First-principles data

- Rb$_2$Ga$_2$O(PO$_4$)$_2$ (P$\bar{1}$, #2): r²SCAN electron effective mass m* 0.52 m0
- monoclinic ZrO$_2$ (P2$_1$/c, #14), oxygen-site carbon ($\mathrm{C_{O}}$), Wyckoff 4e, x = 0.05, y = 0.76, z = 0.02: HSE (+4/+3) level relative to the valence band maximum 2.49 eV, (+4/+3) level's depth below the conduction band minimum 2.72 eV, (+1/0) level relative to the valence band maximum 2.85 eV, (+1/0) level's depth below the conduction band minimum 2.35 eV, (0/-2) level relative to the valence band maximum 2.92 eV, (0/-2) level's depth below the conduction band minimum 2.29 eV
- SrLaRu$_2$Si$_2$ (P4mm, #99): r²SCAN Re ε$_r$ at 633 nm wavelength 5.6, ε$_2$ at 633 nm 15
- Cu6AuGe (P-6m2): r²SCAN n(Ge 4p) per atom summed over filled states 3.4, germanium 4p band centre (filled states only, Fermi level at zero) -4.22 eV
- Ti$_3$V$_3$Pt$_2$ (R32, #155): r²SCAN average Bader volume of Ti 10.4 Å^3, average Bader volume of V 12.4 Å^3, average Bader volume of Pt 24.9 Å^3
- Mg$_2$HfO$_4$ (Fd$\bar{3}$m, #227), at 12 GPa: r²SCAN lowest Γ-point phonon frequency excluding acoustic modes (imaginary reported as negative) 134.5 cm-1, isotropic average of the lattice thermal conductivity tensor at 300 K 23.92 W/m·K, Tr(κ$_L$)/3 at 300 K with zero isotopic mass variance 24.43 W/m·K
- W2IrPt (P2/m), 2 + 2 superlattice: SevenNet-0 (machine-learned potential) bulk modulus B$_0$ 335 GPa
- KMgAlAs2 (P2/m), temperature: 300: r²SCAN lattice thermal conductivity along the most conductive direction at 300 K (BTE, r2SCAN) 6.92 W/m·K, isotopically pure average lattice thermal conductivity at 300 K (r2SCAN, BTE) 4.75 W/m·K, proportion of heat-carrying phonon scattering due to four-phonon interactions in an r2SCAN BTE calculation at 300 K 11.0 %, Λ$_{50}$ at 300 K (phonon BTE, r2SCAN) 27.9 nm, BTE-calculated LTC along the a axis at 300 K using r2SCAN 5.16 W/m·K, component of the lattice thermal conductivity tensor along b at 300 K (DFT-r2SCAN, BTE) 6.92 W/m·K